Within HSE06 with r2SCAN's spin-orbit shift, a vertical MoS2/HfSe3 heterostructure of monolayers is found to have a theoretical band gap Eg of HfSe3 of 1.05 eV and a theoretical band gap Eg of MoS2 of 2.07 eV.
MoS2 on MoO3 was studied in HSE06 with r2SCAN's spin-orbit shift (remark: unreliable, as it has next to no gap), where its theoretical band gap Eg of MoO3 equals 3.037 eV and its theoretical band gap Eg of MoS2 equals 2.074 eV.
BiTeBr on phosphorene was studied in HSE06 with r2SCAN's spin-orbit shift (remark: unreliable, as it has next to no gap), where its theoretical band gap Eg of phosphorene equals 1.55 eV.
a vertical InSe/SnS heterostructure of monolayers was studied in HSE06 with r2SCAN's spin-orbit shift, where its theoretical band gap Eg of SnS equals 2.13 eV and its theoretical band gap Eg of InSe equals 2.39 eV.
Within HSE06 with r2SCAN's spin-orbit shift, a vertical Mo0.75W0.25Se2/ZrSSe heterostructure of monolayers is found to have a theoretical band gap Eg of ZrSSe of 1.38 eV and a theoretical band gap Eg of Mo0.75W0.25Se2 of 1.78 eV.
a vertical ZrS2/Mo0.25W0.75S2 heterostructure of monolayers was studied in HSE06 with r2SCAN's spin-orbit shift, where its theoretical band gap Eg of Mo0.25W0.75S2 equals 2.05 eV and its theoretical band gap Eg of ZrS2 equals 1.98 eV.
Within HSE06 with r2SCAN's spin-orbit shift, BiBrTe on MoSi2N4 is found to have a theoretical band gap Eg of MoSi2N4 of 2.40 eV.
Within HSE06 with r2SCAN's spin-orbit shift, a vertical Cu2WS4/WTe2 heterostructure of monolayers is found to have a theoretical band gap Eg of WTe2 of 1.139 eV and a theoretical band gap Eg of Cu2WS4 of 2.485 eV.
a vertical MgPSe3/MoSi2N4 heterostructure of monolayers was studied in HSE06 with r2SCAN's spin-orbit shift, where its theoretical band gap Eg of MoSi2N4 equals 2.396 eV and its theoretical band gap Eg of MgPSe3 equals 3.039 eV.
Within HSE06 with r2SCAN's spin-orbit shift, a vertical PtTeSe/HfSe2 heterostructure of monolayers is found to have a theoretical band gap Eg of HfSe2 of 1.13 eV and a theoretical band gap Eg of PtTeSe of 1.13 eV.
a vertical ZrSeS/WS2 heterostructure of monolayers was studied in HSE06 with r2SCAN's spin-orbit shift, where its theoretical band gap Eg of WS2 equals 2.04 eV and its theoretical band gap Eg of ZrSeS equals 1.38 eV.
a vertical MoSTe/PtTeS heterostructure of monolayers was studied in HSE06 with r2SCAN's spin-orbit shift (remark: unreliable, as it has next to no gap), where its theoretical band gap Eg of PtTeS equals 1.23 eV and its theoretical band gap Eg of MoSTe equals 1.49 eV.